Computed values

Compound & Symmetry & Theory & Formation energy referenced to the Fm$\bar{3}$m phases of CaO and CdO [meV/atom] \\
\hline
Ca$_{3}$CdO$_{4}$ & Pm$\bar{3}$m, No. 221 & RPA@r2SCAN & -15.9 \\